Computed values

Formula & Symmetry & Case & Method & Lowest optical phonon at the zone centre (negative if imaginary) [cm⁻¹] \\
\hline
Cd4BeSeTe4 & I-4m2 & - & DFT-PBEsol & 28.17 \\
rhombohedral InGa$_{4}$P$_{2}$As$_{3}$ & R3m & +1.2% equibiaxial strain in (0001) & MACE-MPA-0 (machine-learned potential) & 39.98 \\